DFT results

Q: What does r2SCAN+U and HSE06 give for Ba3YFe2O9 (space group P3m1)?
A: The ε_∞ is 5.63, the ionic contribution to the dielectric constant is 21.0, the refractive index n is 2.37, the refractive index anisotropy (Δn) is 0.173, the electronic zero-frequency reflectivity R(0) is 0.166 and the electronic contribution to the polarizability is 30.5 Å³ per formula unit.

Q: What does HSE06 give for Na5MnO4 (space group Pmn21)?
A: The ε_∞ is 2.91, the refractive index n is 1.71, the refractive index anisotropy (Δn) is 0.068, the electronic zero-frequency reflectivity R(0) is 0.068 and the electronic contribution to the polarizability is 12.4 Å³ per formula unit.

Q: What does HSE06, on the structure from r2SCAN give for Gd2MgZrO6 (space group P21/c)?
A: The ε_∞ is 4.04.

Task: estimate the HSE06 result for CaCrP2O7 (space group P-1).
Answer: ε_∞ 2.83, refractive index n 1.68, refractive index anisotropy (Δn) 0.030, electronic zero-frequency reflectivity R(0) 0.065 and electronic contribution to the polarizability 11.9 Å³ per formula unit

Q: What does HSE06 give for Ag2SnF7 (space group C2/c)?
A: The ε_∞ is 5.39, the refractive index n is 2.32, the refractive index anisotropy (Δn) is 1.711, the electronic zero-frequency reflectivity R(0) is 0.158 and the electronic contribution to the polarizability is 19.1 Å³ per formula unit.

Task: estimate the r²SCAN result for HfTi2Ni4Sb4 (space group I-42m).
Answer: ε_∞ 19.3, ionic contribution to the dielectric constant 4.84, refractive index n 4.39, refractive index anisotropy (Δn) 0.033, electronic zero-frequency reflectivity R(0) 0.395 and electronic contribution to the polarizability 42.4 Å³ per formula unit

Q: What does HSE06 give for Rb2PtH4 (space group P42/mnm)?
A: The ε_∞ is 2.66, the refractive index n is 1.63, the refractive index anisotropy (Δn) is 0.023, the electronic zero-frequency reflectivity R(0) is 0.058 and the electronic contribution to the polarizability is 12.3 Å³ per formula unit.

Task: estimate the HSE06 result for Ba2VO4 (space group P21/c).
Answer: ε_∞ 3.69, refractive index n 1.92, refractive index anisotropy (Δn) 0.053, electronic zero-frequency reflectivity R(0) 0.100 and electronic contribution to the polarizability 13.7 Å³ per formula unit

Q: What does HSE06 give for AgZrF5 (space group Immm)?
A: The ε_∞ is 2.16, the refractive index n is 1.47, the refractive index anisotropy (Δn) is 0.039, the electronic zero-frequency reflectivity R(0) is 0.036 and the electronic contribution to the polarizability is 8.31 Å³ per formula unit.

Task: estimate the HSE06 result for HgBeO2 (space group I-42d).
Answer: ε_∞ 5.19, refractive index n 2.28, refractive index anisotropy (Δn) 0.083, electronic zero-frequency reflectivity R(0) 0.152 and electronic contribution to the polarizability 6.01 Å³ per formula unit

Task: estimate the HSE06, on the structure from r2SCAN+U result for Co3Ga4(PO4)6 (space group P-1).
Answer: ε_∞ 3.00

Q: What does r2SCAN and r2SCAN+rVV10 give for Ag(C2H6N2S)(CN) (space group P-1)?
A: The ε_∞ is 3.19, the ionic contribution to the dielectric constant is 1.53, the refractive index n is 1.79, the refractive index anisotropy (Δn) is 0.278, the electronic zero-frequency reflectivity R(0) is 0.080 and the electronic contribution to the polarizability is 15.7 Å³ per formula unit.

Task: estimate the HSE06 result for CuBSeS (space group I212121).
Answer: ε_∞ 7.40, refractive index n 2.72, refractive index anisotropy (Δn) 0.055, electronic zero-frequency reflectivity R(0) 0.214 and electronic contribution to the polarizability 10.0 Å³ per formula unit

Task: estimate the HSE06 result for MgS2 (space group Pa-3).
Answer: ε_∞ 4.99, refractive index n 2.23, refractive index anisotropy (Δn) 0.000, electronic zero-frequency reflectivity R(0) 0.145 and electronic contribution to the polarizability 7.76 Å³ per formula unit

Experimentally, KTaO3 (Pm-3m) has an electronic permittivity of 4.592.
Q: What does r2SCAN+D3 give for KTaO3 (space group Pm-3m)?
A: The ε_∞ is 4.90.

Q: What does B3LYP give for GdFeO3-type barium zirconium sulfide?
A: The ε_∞ is 7.35.

Task: estimate the r2SCAN and r2SCAN+rVV10 result for SrAl2Te4 (space group P4/nbm).
Answer: ε_∞ 6.54, ionic contribution to the dielectric constant 3.61, refractive index n 2.56, refractive index anisotropy (Δn) 0.265, electronic zero-frequency reflectivity R(0) 0.192 and electronic contribution to the polarizability 35.7 Å³ per formula unit

Q: What does HSE06 give for MgAgAs-type hafnium nickel tin?
A: The ε_∞ is 17.9, the refractive index n is 4.23, the refractive index anisotropy (Δn) is 0.000, the electronic zero-frequency reflectivity R(0) is 0.381 and the electronic contribution to the polarizability is 11.4 Å³ per formula unit.

Q: What does r²SCAN give for Sr2ZnSnS5 (space group Cmc21)?
A: The ε_∞ is 5.88, the ionic contribution to the dielectric constant is 11.4, the refractive index n is 2.42, the refractive index anisotropy (Δn) is 0.097, the electronic zero-frequency reflectivity R(0) is 0.173 and the electronic contribution to the polarizability is 31.0 Å³ per formula unit.

Q: What does HSE06 give for CoAuS2 (space group R-3m)?
A: The ε_∞ is 10.5, the refractive index n is 3.23, the refractive index anisotropy (Δn) is 0.038, the electronic zero-frequency reflectivity R(0) is 0.278 and the electronic contribution to the polarizability is 12.2 Å³ per formula unit.

Task: estimate the r2SCAN and r2SCAN+rVV10 result for NbV3O10 (space group P-4m2) (remark: has imaginary modes).
Answer: ε_∞ 5.28, refractive index n 2.30, refractive index anisotropy (Δn) 0.631, electronic zero-frequency reflectivity R(0) 0.155, electronic contribution to the polarizability 25.2 Å³ per formula unit and highest polar LO phonon frequency 1041 cm⁻¹

Q: What does HSE06 give for Mo3Se2S4 (space group P-6m2)?
A: The ε_∞ is 11.3, the refractive index n is 3.36, the refractive index anisotropy (Δn) is 1.545, the electronic zero-frequency reflectivity R(0) is 0.293 and the electronic contribution to the polarizability is 32.4 Å³ per formula unit.

Task: estimate the HSE06 result for HfGeS3 (space group Pnma).
Answer: ε_∞ 6.79, refractive index n 2.61, refractive index anisotropy (Δn) 0.414, electronic zero-frequency reflectivity R(0) 0.198 and electronic contribution to the polarizability 18.1 Å³ per formula unit

Task: estimate the HSE06 result for CdSc2S4 (space group Fd-3m).
Answer: ε_∞ 5.91, refractive index n 2.43, refractive index anisotropy (Δn) 0.000, electronic zero-frequency reflectivity R(0) 0.174 and electronic contribution to the polarizability 23.2 Å³ per formula unit

Q: What does r²SCAN give for Mg3BN3 (magnesium boron nitride) (space group P4/mmm)?
A: The ε_∞ is 4.65, the ionic contribution to the dielectric constant is 8.57, the refractive index n is 2.16, the refractive index anisotropy (Δn) is 0.196, the electronic zero-frequency reflectivity R(0) is 0.134 and the electronic contribution to the polarizability is 9.77 Å³ per formula unit.

Task: estimate the r2SCAN and r2SCAN+rVV10 result for SrGaAlTe4 (space group P4/nbm).
Answer: ε_∞ 7.27, ionic contribution to the dielectric constant 3.83, refractive index n 2.70, refractive index anisotropy (Δn) 0.339, electronic zero-frequency reflectivity R(0) 0.210 and electronic contribution to the polarizability 37.0 Å³ per formula unit

Task: estimate the r²SCAN result for SrSn(PO4)2 (space group C2/m) (remark: has imaginary modes).
Answer: ε_∞ 2.77, refractive index n 1.66, refractive index anisotropy (Δn) 0.026, electronic zero-frequency reflectivity R(0) 0.062, electronic contribution to the polarizability 14.2 Å³ per formula unit and highest polar LO phonon frequency 1214 cm⁻¹

Task: estimate the r2SCAN and r2SCAN+rVV10 result for HgZn2Te3 (space group Cc).
Answer: ε_∞ 9.30, ionic contribution to the dielectric constant 4.13, refractive index n 3.05, refractive index anisotropy (Δn) 0.038, electronic zero-frequency reflectivity R(0) 0.256 and electronic contribution to the polarizability 31.7 Å³ per formula unit

Task: estimate the HSE06 result for BaGa2Se2S2 (space group Cccm).
Answer: ε_∞ 4.93, refractive index n 2.22, refractive index anisotropy (Δn) 0.273, electronic zero-frequency reflectivity R(0) 0.143 and electronic contribution to the polarizability 25.7 Å³ per formula unit

Task: estimate the r2SCAN and r2SCAN+rVV10 result for RbBi2Br7 (space group P-1).
Answer: ε_∞ 4.31, ionic contribution to the dielectric constant 8.40, refractive index n 2.08, refractive index anisotropy (Δn) 0.075, electronic zero-frequency reflectivity R(0) 0.123 and electronic contribution to the polarizability 43.8 Å³ per formula unit

Q: What does HSE06 give for BaScS2F (space group P4/mmm)?
A: The ε_∞ is 5.00, the refractive index n is 2.24, the refractive index anisotropy (Δn) is 0.350, the electronic zero-frequency reflectivity R(0) is 0.146 and the electronic contribution to the polarizability is 14.8 Å³ per formula unit.

Q: What does r²SCAN give for Ga4SiO8 (space group C2/m)?
A: The ε_∞ is 3.47, the ionic contribution to the dielectric constant is 7.12, the refractive index n is 1.86, the refractive index anisotropy (Δn) is 0.069, the electronic zero-frequency reflectivity R(0) is 0.091 and the electronic contribution to the polarizability is 14.6 Å³ per formula unit.